DFT results

compound	space group	functional	result	expt.
monoclinic CdSb2S3I2	C2/m, no. 12	r2SCAN+D4	magnetic moment 0.00 Bohr magnetons per atom	-
W2BSi	P-6m2	PET-MAD-S 1.6 (machine-learned potential)	elastic stiffness constant C44 211.4 GPa; polycrystalline Poisson's ratio ν (Hill average) 0.257	-
orthorhombic BaSbO2Cl	Cmcm, no. 63	HSE06+D3	calculated lowest direct bandgap 4.07 eV; density 5.43 g/cc; energy relative to competing phases -50 meV per atom	-
monoclinic HgTlSbTe3	Cc, no. 9	r2SCAN+rVV10	E_f -0.20 eV/atom	-
YPt2Si	Pnma	r2SCAN	E_f -1.24 eV/atom	-
tetragonal monocalcium aluminate	I-4, no. 82	r2SCAN	density 2.75 g/cc; energy relative to competing phases 76 meV per atom; cohesive energy 6.20 eV/atom	CaAl2O4 (monoclinic, P21/c): density 2.98 g/cm³ (298 K)
tetragonal potassium hexachlorotantalate(IV)	I4/mmm, no. 139	HSE06	calculated lowest direct bandgap 1.37 eV	-
orthorhombic ZnMgH2F2	Cmmm, no. 65	PBE	hole effective mass (harmonic mean over directions) 0.764 m0	-
Mo4O11	Pnma	r2SCAN+U	largest atom-resolved magnetic moment 0.54 μB; absolute value of the spin polarization at E_F 0.0 %	-
4H hexagonal silver	-	PBE+D3(BJ)	DOS within ~0.2 eV of E_F 0.277 states/eV per atom; Fermi-surface average of v_F 13.60 10⁵ m/s	-
orthorhombic ThCuTlSe3	Cmcm, no. 63	HSE06	calculated lowest direct bandgap 2.62 eV; density 7.26 g/cc; energy relative to competing phases -66 meV per atom	-
orthorhombic Mn3MoB4	Pmn21, no. 31	r2SCAN	largest atom-resolved magnetic moment 2.50 μB; magnetization 1.15 T; absolute value of the spin polarization at E_F 19 %; ferromagnetic stabilization energy relative to the lowest competing magnetic order 38 meV per magnetic atom	-
orthorhombic LuSBr	Pmmn, no. 59	HSE06	calculated band gap 3.80 eV	-
trigonal InMg2AsI4	P3m1, no. 156	optB86b-vdW	volume 32.5 Å³ per atom	-
K2CuFeF6	Fm-3m	r2SCAN	density 3.77 g/cc; energy relative to competing phases 53 meV per atom	-
orthorhombic CoWB	Pnma, no. 62	PBE	density 13.65 g/cc; energy relative to competing phases -47 meV per atom; cohesive energy 6.99 eV/atom; DOS at the Fermi level 0.22 per eV per atom	density 13.69 g/cm³
Ga2PSb	I-42d	PBEsol	elastic Debye temperature θ_D 325.5 K	-
TiRuAl	I4mm	PBE	magnetic moment 0.26 Bohr magnetons per atom	-
KAg6BiO8	Pm-3	r2SCAN, from the Fermi surface	average plasma frequency ω_p 2.81 eV	-
hexagonal NbTi2HfN4	P-6m2, no. 187	r2SCAN	E_f -1.68 eV/atom	-
W4Co3	P6/mmm	r2SCAN	magnetic moment 0.00 Bohr magnetons per atom	-
LuMnN2	I-42d	r2SCAN	largest atom-resolved magnetic moment 2.97 μB; magnetization 0.00 T; ferromagnetic stabilization energy relative to the lowest competing magnetic order -167 meV per magnetic atom	-
Mg3Sn	P63/mmc	LDA	lowest ω_opt(Γ) (< 0 if imaginary) 81.68 cm^-1	-
Rb2Mg2SbBi	P4mm	PBE	elastic stiffness constant C13 10.59 GPa; elastic stiffness constant C33 25.05 GPa; elastic stiffness constant C44 9.28 GPa	-